Compound & Space group & Theory & E$_{ads}$ of CO (HSE06+D4) [eV] \\
\hline
monoclinic Hf$_4$Zr$_3$N$_8$(20$\bar{1}$) & C2/m & the study of adsorption in HSE06+D4 (starting from r²SCAN's structures) & -1.12 \\